{"formula": "2H-MoSe2", "case": "H_i", "xc": "r2SCAN+rVV10 with HSE06 band edges", "remark": "The perfect crystal gains by a distortion that a defect or a carrier set off in another calculation, so it is probably unstable at 0 K, and these numbers are for the undistorted form", "trap level Et − Ev (+1/0) [eV]": 0.99, "trap depth Ec − Et (+1/0) [eV]": 0.49}
{"formula": "V3LaO9", "sg": "#11", "case": "La_V, Wyckoff 2e, x = 0.74, y = 0.25, z = 0.35", "xc": "r2SCAN with HSE06 band edges", "trap level Et − Ev (-1/-2) [eV]": 1.95, "trap depth Ec − Et (-1/-2) [eV]": 2.25}
{"formula": "SrS3", "sg": "P-421m", "case": "Sr vacancy", "xc": "DFT-HSE06", "remark": "further charges may be stable", "trap level Et − Ev (0/-1) [eV]": 0.46, "trap depth Ec − Et (0/-1) [eV]": 2.13, "trap level Et − Ev (-1/-2) [eV]": 0.58, "trap depth Ec − Et (-1/-2) [eV]": 2.01}
{"formula": "ordered Hf0.5Zr0.5O2", "sg": "#7", "case": "V_Hf-V_O associate, alloy in an ordered configuration", "xc": "DFT-HSE06", "remark": "v_Hf–v_O(-4) may not be converged", "trap level Et − Ev (-3/-4) [eV]": 5.31, "trap depth Ec − Et (-3/-4) [eV]": 0.27}
{"formula": "β-Ga2O3", "case": "Be_Ga-C_O associate", "xc": "DFT-r2SCAN", "remark": "Be_Ga–C_O(+5) has rearranged away from the named sites; Be_Ga–C_O(+5) may not be converged", "trap level Et − Ev (+5/+3) [eV]": 1.21}
{"formula": "Ta28.57O71.43 glass (at.%)", "case": "Cu_i, average over sites", "xc": "DFT-r2SCAN", "remark": "the same calculation in HSE06 failed its lab check; a learned potential made the glass", "trap level Et − Ev (+3/+2) [eV]": 0.37, "trap level Et − Ev (+2/+1) [eV]": 1.64, "trap level Et − Ev (+1/0) [eV]": 3.62, "trap level Et − Ev (0/-1) [eV]": 3.54, "trap level Et − Ev (+1/-1) [eV]": 3.58}
{"formula": "chalcopyrite InAgTe2", "case": "In_Ag", "xc": "DFT-HSE06", "remark": "further charges may be stable", "trap level Et − Ev (+2/0) [eV]": 0.89, "trap depth Ec − Et (+2/0) [eV]": 0.10}
{"formula": "galena (PbS)", "sg": "Fm-3m", "case": "F on S's site", "xc": "DFT-HSE06", "remark": "further charges may be stable", "trap level Et − Ev (+1/0) [eV]": 0.81, "trap depth Ec − Et (+1/0) [eV]": 0.00}
{"formula": "I-WCu2S4", "sg": "#121", "case": "Nb_W", "xc": "r2SCAN+rVV10 with HSE06 band edges", "trap level Et − Ev (0/-1) [eV]": 0.79, "trap depth Ec − Et (0/-1) [eV]": 1.54}
{"formula": "Sr2CaMoO6", "sg": "P21/c", "case": "La on Sr's site", "xc": "r2SCAN with HSE06 band edges", "remark": "further charges may be stable; Its formation energy is below zero at every Fermi level, so either the crystal takes up this defect in bulk, or a competing phase that would limit it isn't listed", "trap level Et − Ev (+1/0) [eV]": 3.11, "trap depth Ec − Et (+1/0) [eV]": 0.68}
{"formula": "Ca2ZrO4", "sg": "Pbam", "case": "Al on Zr's site", "xc": "DFT-HSE06", "trap level Et − Ev (+1/-1) [eV]": 1.03, "trap depth Ec − Et (+1/-1) [eV]": 4.44}
{"formula": "4H-Ge", "case": "Ga_Ge, 4f (1/3, 2/3, z) with z = 0.16", "xc": "DFT-HSE06", "trap level Et − Ev (0/-1) [eV]": 0.02, "trap depth Ec − Et (0/-1) [eV]": 0.55, "measured": "Ge (Fd-3m): defect level above the valence band = 0.01 eV (for Ga, acceptor, substitutional, approximate value); Ge (diamond, Fd-3m): defect level above the valence band = 0.0108 eV (for Ga, acceptor, substitutional)"}
{"formula": "GaZn2O2N", "sg": "#36", "case": "C_O", "xc": "DFT-HSE06", "remark": "further charges may be stable", "trap level Et − Ev (+4/+2) [eV]": 0.70, "trap depth Ec − Et (+4/+2) [eV]": 1.93, "trap level Et − Ev (+2/0) [eV]": 1.54, "trap depth Ec − Et (+2/0) [eV]": 1.09, "trap level Et − Ev (0/-1) [eV]": 1.89, "trap depth Ec − Et (0/-1) [eV]": 0.75}
{"formula": "WSrBa2O6", "sg": "#12", "case": "K_Ba", "xc": "DFT-HSE06", "trap level Et − Ev (+1/-1) [eV]": 1.01, "trap depth Ec − Et (+1/-1) [eV]": 3.29}
{"formula": "Mg3SrSiN4", "sg": "#88", "case": "V_Si", "xc": "DFT-HSE06", "trap level Et − Ev (+4/+3) [eV]": 0.16, "trap depth Ec − Et (+4/+3) [eV]": 3.60, "trap level Et − Ev (+3/+2) [eV]": 0.98, "trap depth Ec − Et (+3/+2) [eV]": 2.78, "trap level Et − Ev (+2/+1) [eV]": 1.83, "trap depth Ec − Et (+2/+1) [eV]": 1.93}
{"formula": "SnBi12O20", "sg": "#197", "case": "Cl_O, crystallographic site 8c, frac. coords. [0.19, 0.19, 0.19]", "xc": "r2SCAN with HSE06 band edges", "trap level Et − Ev (+1/-1) [eV]": 3.06}
{"formula": "LiNbO3-type SnMgO3", "case": "V_Mg", "xc": "r2SCAN with HSE06 band edges", "trap level Et − Ev (-1/-2) [eV]": 2.11, "trap depth Ec − Et (-1/-2) [eV]": 2.03}
{"formula": "Rb2Li14Pb3O14", "sg": "Immm", "case": "Rb vacancy", "xc": "r2SCAN with HSE06 band edges", "remark": "further charges may be stable", "trap level Et − Ev (0/-1) [eV]": 0.94, "trap depth Ec − Et (0/-1) [eV]": 2.48}
{"formula": "CdCsBr3", "sg": "#194", "case": "Br_i", "xc": "DFT-HSE06", "trap level Et − Ev (+1/0) [eV]": 1.42, "trap depth Ec − Et (+1/0) [eV]": 2.70, "trap level Et − Ev (0/-1) [eV]": 1.71, "trap depth Ec − Et (0/-1) [eV]": 2.41}
{"formula": "Bi2Ba3Se6", "sg": "#12", "case": "V_Bi, Wyckoff position 4i (0.37, 0, 0.45)", "xc": "DFT-HSE06", "trap level Et − Ev (+1/-1) [eV]": 0.75, "trap depth Ec − Et (+1/-1) [eV]": 0.48, "trap level Et − Ev (-1/-3) [eV]": 1.11, "trap depth Ec − Et (-1/-3) [eV]": 0.12}
{"formula": "InZnPS", "sg": "#160", "case": "V_S", "xc": "DD-RSH-CAM", "remark": "further charges may be stable", "trap level Et − Ev (+2/0) [eV]": 0.77, "trap depth Ec − Et (+2/0) [eV]": 1.18}
{"formula": "TiCaSiO5", "sg": "#15", "case": "Li_Ca", "xc": "DFT-HSE06", "trap level Et − Ev (0/-1) [eV]": 1.20, "trap depth Ec − Et (0/-1) [eV]": 3.49}
{"formula": "Tm4O7BCl", "sg": "#14", "case": "N_O, Wyckoff 4e, x = 0.27, y = 0.11, z = 0.96", "xc": "r2SCAN with HSE06 band edges", "remark": "4f levels left out", "trap level Et − Ev (+2/+1) [eV]": 1.19, "trap depth Ec − Et (+2/+1) [eV]": 5.34, "trap level Et − Ev (+1/0) [eV]": 1.28, "trap depth Ec − Et (+1/0) [eV]": 5.25}
{"formula": "hexagonal GeSb2Te4", "sg": "#166", "case": "V_Sb", "xc": "DFT-HSE06", "trap level Et − Ev (0/-1) [eV]": 0.00, "trap level Et − Ev (-1/-2) [eV]": 0.00, "trap level Et − Ev (-2/-3) [eV]": 0.00}
{"formula": "α-NaFeO2-type SrHfN2", "sg": "R-3m", "case": "interstitial Sr", "xc": "DFT-HSE06", "remark": "further charges may be stable", "trap level Et − Ev (+2/+1) [eV]": 1.19, "trap depth Ec − Et (+2/+1) [eV]": 0.00, "trap level Et − Ev (+1/0) [eV]": 1.19, "trap depth Ec − Et (+1/0) [eV]": 0.00}
{"formula": "MoDyO4Cl", "sg": "#12", "case": "O_i", "xc": "r2SCAN with HSE06 band edges", "remark": "4f levels left out", "trap level Et − Ev (+2/+1) [eV]": 0.54, "trap depth Ec − Et (+2/+1) [eV]": 3.26, "trap level Et − Ev (+1/0) [eV]": 0.91, "trap depth Ec − Et (+1/0) [eV]": 2.89, "trap level Et − Ev (0/-2) [eV]": 1.91, "trap depth Ec − Et (0/-2) [eV]": 1.89}
{"formula": "ordered GaAs0.875P0.125", "sg": "#216", "case": "C_P", "xc": "DFT-HSE06", "trap level Et − Ev (0/-1) [eV]": 0.03, "trap depth Ec − Et (0/-1) [eV]": 1.46}
{"formula": "ordered BaSe0.8S0.2", "sg": "#71", "case": "Se_S", "xc": "DD-RSH-CAM", "remark": "further charges may be stable", "trap level Et − Ev (+2/0) [eV]": 0.07, "trap depth Ec − Et (+2/0) [eV]": 3.41}
{"formula": "Ag2AlBSe4", "sg": "I-4", "case": "Si on B's site", "xc": "DFT-HSE06", "trap level Et − Ev (+1/-1) [eV]": 2.01, "trap depth Ec − Et (+1/-1) [eV]": 0.35}
{"formula": "GeSe2O6", "sg": "#205", "case": "Sb_Ge", "xc": "DFT-HSE06", "remark": "further charges may be stable", "trap level Et − Ev (+1/-1) [eV]": 4.13, "trap depth Ec − Et (+1/-1) [eV]": 0.96}
{"formula": "RbHfF5", "sg": "Cmce", "case": "Nb on Hf's site", "xc": "DFT-HSE06", "trap level Et − Ev (+1/0) [eV]": 5.07, "trap depth Ec − Et (+1/0) [eV]": 4.05, "trap level Et − Ev (0/-1) [eV]": 7.01, "trap depth Ec − Et (0/-1) [eV]": 2.10}
{"formula": "Ga5P3Se3", "sg": "#25", "case": "H_i", "xc": "DD-RSH-CAM", "trap level Et − Ev (+1/-1) [eV]": 1.50, "trap depth Ec − Et (+1/-1) [eV]": 0.30}